DFT results

Cr2CoIr in I4/mmm was studied in DFT-r2SCAN, where its imaginary part of the interband dielectric function at 3 eV equals 28 and its imaginary part of the interband dielectric function at 5 eV equals 8.3. Within DFT-r2SCAN, LaZrCo in P4/nmm is found to have an imaginary part of the interband dielectric function at 0.5 eV of 41, an imaginary part of the interband dielectric function at 0.75 eV of 24, an imaginary part of the interband dielectric function at 1 eV of 20, an imaginary part of the interband dielectric function at 1.25 eV of 21, an imaginary part of the interband dielectric function at 1.5 eV of 27 and an imaginary part of the interband dielectric function at 2 eV of 24.